DFT results

r²SCAN+U run on KMoO(P2O7) (P21/c) finished: unit cell volume (48 atoms) = 691.2 Å³
PET-OMAD-S (machine-learned potential) run on CSi3 (Fmm2) finished: unit cell volume = 245.1 Å³, number of atoms in the cell = 16
r²SCAN run on Na2OsF7 (P21/c) finished: unit cell volume (40 atoms) = 609.2 Å³
PBEsol run on ordered Sc₀.₈In₀.₂N (No. 12) finished: unit cell volume = 228.6 Å³, number of atoms in the cell = 20